| Formula | Space group | Functional | Result |
|---|---|---|---|
| Mg2ZnAs2 | P3m1, #156 | r2SCAN | unit cell volume 100.1 Å³; number of atoms in the cell 5; volume per atom 20.02 Å³ |
| LaCo2Ga2 | P4/nmm, #129 | r2SCAN | unit cell volume 170.1 Å³; number of atoms in the cell 10 |
| scheelite-type BaWO4 | I41/a, #88 | MACE-MPA-0 (machine-learned potential) | cell volume V 423.3 Å³; number of formula units Z 4; volume per atom 17.64 Å³ |
| Ti3Nb2Au3C4 | P63/mmc | PBEsol | unit cell volume 305.8 Å³; number of atoms in the cell 24 |
| Mo2ReS3Se3 | Cm, #8 | r²SCAN+D3(BJ) | volume of the conventional unit cell 345.8 Å³; number of formula units Z 2 |
| Sr4MgZnAs4 | Cm, #8 | PBEsol | cell volume V 545.5 Å³; number of atoms in the cell 20 |
| NaVF3 | P6322, #182 | r²SCAN+U | unit cell volume 137.2 Å³; number of formula units Z 2 |
| C15 YIr2 | Fd-3m | r²SCAN+rVV10 | volume of the unit cell (24 atoms) 424.3 Å³ |
| HfPtGe2 | P4/nmm | WC | unit-cell volume (Z = 2) 135.4 Å³; volume per atom 16.93 Å³ |
| Y4InS3 | I4/mmm | PBEsol | volume of the conventional unit cell (Z = 2) 360.0 Å³ |
| NiPtRu6 | P4/nmm, #129 | PBEsol | unit cell volume 211.5 Å³; number of formula units Z 2 |
| Na2LiAlH6 | P21/c, #14 | PBEsol | unit cell volume (Z = 2) 193.8 Å³ |